HSEsol predicts that chalcopyrite ZnGeSb2 (I-42d, No. 122) has a unit cell volume (Z = 4) of 443.5 Å³ and a volume per atom of 27.72 Å³. PET-MAD-S 1.6+D3(BJ) (machine-learned potential) gives orthorhombic Sc3InN4 (Cmmm, No. 65) a unit cell volume of 184.2 Å³ and a number of formula units Z of 2. r2SCAN meta-GGA gives trigonal Pb3InS3Br (P3m1, No. 156) a unit cell volume (Z = 1) of 232.7 Å³. rVV10 gives trigonal Pt5Se6Te4 (P-3m1, No. 164) a unit cell volume of 352.8 Å³ and a number of formula units Z of 1. DFT (PBEsol) predicts that hexagonal TiC (P63/mmc, No. 194) has a unit cell volume of 42.06 Å³, a number of formula units Z of 2 and a volume per atom of 10.51 Å³. r2SCAN+rVV10 predicts that monoclinic OsC2O2Cl2 (C2/c, No. 15) has a unit cell volume (28 atoms) of 502.6 Å³. DFT (PBEsol) gives triclinic Cd4FeOTeSe3 (P1, No. 1) a unit cell volume (Z = 1) of 250.0 Å³ and a volume per atom of 25.00 Å³. DFT (PBEsol) predicts that Pt3Cd (Cmmm) has a unit cell volume (Z = 2) of 125.5 Å³ and a volume per atom of 15.69 Å³.